{"formula": "TiSi3C4", "sg": "P3m1", "case": "at 5 GPa", "xc": "DFT (r2SCAN)", "mean atomic volume [Å3/atom]": 11}
{"formula": "BiS2", "sg": "C2/m", "case": "F_{S}, 4i site at (0.16, 0, 0.84), under the growth conditions most favorable for the defect", "xc": "r2SCAN+rVV10 with HSE06 band edges", "formation energy ΔEf with the Fermi level at the center of the bandgap [eV]": 0.86}
{"formula": "AgNaSn2Cl6", "sg": "R3", "xc": "N12-SX", "computed minimum vertical band gap [eV]": 4.527}
{"formula": "HfZrO4", "sg": "Pc", "case": "Al on Hf's site, an ordered alloy", "xc": "DFT (r2SCAN)", "remark": "the host may rearrange around Al_Hf(+1)", "(+/0) charge transition level above the VBM [eV]": -0.10}
{"formula": "Mo(SO4)2", "sg": "P-1", "xc": "r2SCAN+U+rVV10 shifted to the HSE06 gap", "computed E_onset − Eg [eV]": 0.11, "threshold energy for direct absorption of 10 per micrometer [eV]": 2.12, "ideal solar cell efficiency η (thickness L = 0.5 μm, direct absorption) [%]": 14.8}
{"formula": "Cu2ZrTeSeS", "sg": "C2/m", "case": "T/K = 300", "xc": "DFT (r2SCAN)", "lattice thermal conductivity along the a axis within a single 100 nm grain [W/m·K]": 1.1, "intragrain lattice thermal conductivity along b for a grain size of 100 nm [W/m·K]": 2.5, "c-axis κph within one 100 nm crystallite [W/m·K]": 0.66}
{"formula": "MgSbTe2Br", "sg": "C2/m", "case": "same cell size and shape as MgSbSe2Br", "xc": "TASK", "computed minimum vertical band gap [eV]": 1.837}
{"formula": "InSbO4", "sg": "P21/c", "lab value": "InSbO4 (tetragonal, P42/mnm): density 6.89 g/cm³ (calculated from lattice parameters)", "xc": "DFT (r2SCAN)", "rigidity modulus [GPa]": 77.7, "Young's modulus E [GPa]": 203, "ν": 0.31, "ρ [g/cm3]": 6.94, "modulus of hydrostatic compression [GPa]": 177, "AU": 0.37}